Calculated properties

Task: estimate the r²SCAN result for spinel zinc aluminum selenide (ZnAl2Se4).
Answer: isochoric molar heat capacity at 50 K 42.7 J/(mol K), isochoric molar heat capacity at 100 K 101.5 J/(mol K), isochoric molar heat capacity at 200 K 147.7 J/(mol K), isochoric molar heat capacity at 298 K 161.7 J/(mol K), isochoric molar heat capacity at 600 K 171.5 J/(mol K) and isochoric molar heat capacity at 1000 K 173.6 J/(mol K)

Q: What does r²SCAN give for USm2S5 (Pnma)?
A: The isochoric molar heat capacity at 50 K is 54.4 J/(mol K), the isochoric molar heat capacity at 100 K is 118.4 J/(mol K), the isochoric molar heat capacity at 200 K is 170.4 J/(mol K), the isochoric molar heat capacity at 298 K is 185.6 J/(mol K), the isochoric molar heat capacity at 600 K is 196.0 J/(mol K) and the isochoric molar heat capacity at 1000 K is 198.4 J/(mol K).

Task: estimate the r²SCAN+rVV10 result for Al2SiTe (I-42d).
Answer: isochoric molar heat capacity at 50 K 23.6 J/(mol K), isochoric molar heat capacity at 100 K 48.8 J/(mol K), isochoric molar heat capacity at 200 K 76.8 J/(mol K), isochoric molar heat capacity at 298 K 87.6 J/(mol K), isochoric molar heat capacity at 600 K 96.4 J/(mol K) and isochoric molar heat capacity at 1000 K 98.4 J/(mol K)

Q: What does r²SCAN give for CeLi8O6 (R-3)?
A: The isochoric molar heat capacity at 50 K is 21 J/(mol K), the isochoric molar heat capacity at 100 K is 86 J/(mol K), the isochoric molar heat capacity at 200 K is 212 J/(mol K), the isochoric molar heat capacity at 298 K is 279 J/(mol K), the isochoric molar heat capacity at 600 K is 345 J/(mol K) and the isochoric molar heat capacity at 1000 K is 363 J/(mol K).

Task: estimate the r²SCAN+rVV10 result for Tl2GeSe3 (P-1).
Answer: isochoric molar heat capacity at 50 K 87.6 J/(mol K), isochoric molar heat capacity at 100 K 118.8 J/(mol K), isochoric molar heat capacity at 200 K 139.2 J/(mol K), isochoric molar heat capacity at 298 K 144.6 J/(mol K), isochoric molar heat capacity at 600 K 148.2 J/(mol K) and isochoric molar heat capacity at 1000 K 149.4 J/(mol K)

Q: What does r²SCAN give for InCo2Zr2 (P4/mbm)?
A: The isochoric molar heat capacity at 50 K is 35.5 J/(mol K), the isochoric molar heat capacity at 100 K is 83.0 J/(mol K), the isochoric molar heat capacity at 200 K is 111.5 J/(mol K), the isochoric molar heat capacity at 298 K is 118.5 J/(mol K), the isochoric molar heat capacity at 600 K is 123.0 J/(mol K) and the isochoric molar heat capacity at 1000 K is 124.0 J/(mol K).

Task: estimate the r²SCAN result for CoFe (Fd-3m).
Answer: isochoric molar heat capacity at 50 K 5.2 J/(mol K), isochoric molar heat capacity at 100 K 22.6 J/(mol K), isochoric molar heat capacity at 200 K 40.0 J/(mol K), isochoric molar heat capacity at 298 K 45.0 J/(mol K), isochoric molar heat capacity at 600 K 48.6 J/(mol K) and isochoric molar heat capacity at 1000 K 49.4 J/(mol K)

Q: What does r²SCAN give for Ba3P2Se4O4 (P-1)?
A: The isochoric molar heat capacity at 50 K is 110 J/(mol K), the isochoric molar heat capacity at 100 K is 181 J/(mol K), the isochoric molar heat capacity at 200 K is 238 J/(mol K), the isochoric molar heat capacity at 298 K is 268 J/(mol K), the isochoric molar heat capacity at 600 K is 303 J/(mol K) and the isochoric molar heat capacity at 1000 K is 316 J/(mol K).

Q: What does r²SCAN give for BaSc2(P2O7)2 (P-1)?
A: The isochoric molar heat capacity at 50 K is 57 J/(mol K), the isochoric molar heat capacity at 100 K is 141 J/(mol K), the isochoric molar heat capacity at 200 K is 262 J/(mol K), the isochoric molar heat capacity at 298 K is 338 J/(mol K), the isochoric molar heat capacity at 600 K is 449 J/(mol K) and the isochoric molar heat capacity at 1000 K is 494 J/(mol K).

Task: estimate the r²SCAN result for strontium orthogermanate (Sr2GeO4) (Pna21).
Answer: isochoric molar heat capacity at 50 K 31.5 J/(mol K), isochoric molar heat capacity at 100 K 74.2 J/(mol K), isochoric molar heat capacity at 200 K 118.3 J/(mol K), isochoric molar heat capacity at 298 K 140.0 J/(mol K), isochoric molar heat capacity at 600 K 163.1 J/(mol K) and isochoric molar heat capacity at 1000 K 170.1 J/(mol K)

Q: What does r²SCAN give for TaBa3NaO6 (R-3c)?
A: The isochoric molar heat capacity at 50 K is 59 J/(mol K), the isochoric molar heat capacity at 100 K is 129 J/(mol K), the isochoric molar heat capacity at 200 K is 202 J/(mol K), the isochoric molar heat capacity at 298 K is 234 J/(mol K), the isochoric molar heat capacity at 600 K is 263 J/(mol K) and the isochoric molar heat capacity at 1000 K is 270 J/(mol K).

Task: estimate the r²SCAN+U result for FeSnF6 (P-1).
Answer: isochoric molar heat capacity at 50 K 36.8 J/(mol K), isochoric molar heat capacity at 100 K 87.2 J/(mol K), isochoric molar heat capacity at 200 K 143.2 J/(mol K), isochoric molar heat capacity at 298 K 167.2 J/(mol K), isochoric molar heat capacity at 600 K 190.4 J/(mol K) and isochoric molar heat capacity at 1000 K 196.0 J/(mol K)

Task: estimate the r²SCAN result for AlGaS3 (Cc).
Answer: isochoric molar heat capacity at 50 K 24.5 J/(mol K), isochoric molar heat capacity at 100 K 55.0 J/(mol K), isochoric molar heat capacity at 200 K 92.0 J/(mol K), isochoric molar heat capacity at 298 K 107.5 J/(mol K), isochoric molar heat capacity at 600 K 120.0 J/(mol K) and isochoric molar heat capacity at 1000 K 123.0 J/(mol K)

Q: What does r²SCAN+rVV10 give for SnMnTe2 (R-3m)?
A: The isochoric molar heat capacity at 50 K is 58.4 J/(mol K), the isochoric molar heat capacity at 100 K is 85.6 J/(mol K), the isochoric molar heat capacity at 200 K is 96.0 J/(mol K), the isochoric molar heat capacity at 298 K is 98.0 J/(mol K), the isochoric molar heat capacity at 600 K is 99.2 J/(mol K) and the isochoric molar heat capacity at 1000 K is 99.6 J/(mol K).

Task: estimate the r²SCAN result for Al10PtBa3O20 (C2/m).
Answer: isochoric molar heat capacity at 50 K 82 J/(mol K), isochoric molar heat capacity at 100 K 211 J/(mol K), isochoric molar heat capacity at 200 K 435 J/(mol K), isochoric molar heat capacity at 298 K 581 J/(mol K), isochoric molar heat capacity at 600 K 758 J/(mol K) and isochoric molar heat capacity at 1000 K 813 J/(mol K)

Q: What does r²SCAN+U give for SnMnTeO6 (P321)?
A: The isochoric molar heat capacity at 50 K is 20.7 J/(mol K), the isochoric molar heat capacity at 100 K is 63.9 J/(mol K), the isochoric molar heat capacity at 200 K is 127.8 J/(mol K), the isochoric molar heat capacity at 298 K is 165.6 J/(mol K), the isochoric molar heat capacity at 600 K is 206.1 J/(mol K) and the isochoric molar heat capacity at 1000 K is 217.8 J/(mol K).